First-principles data

We ran r2SCAN and r2SCAN+rVV10 on CdC2O2N2H6I2 (P-1) and found that its static dielectric constant is 6. We ran r²SCAN on LaBN2 (P-1) and found that its static dielectric constant is 21. When Mg2CdZnS4 (P3m1) is calculated with PBEsol, the static dielectric constant is 8. When YSbO3 (R3m) is calculated with r²SCAN, the static dielectric constant is 8. We ran PBEsol on PRbS2 (Cc) and found that its static dielectric constant is 8. When F6Li2Zr (C2/c) is calculated with r²SCAN, the static dielectric constant is 11. When Au2O7Se2 (Pba2) is calculated with r2SCAN and r2SCAN+rVV10, the static dielectric constant is 7. When β-Ag2HgI4 is calculated with r2SCAN and r2SCAN+rVV10, the static dielectric constant is 9.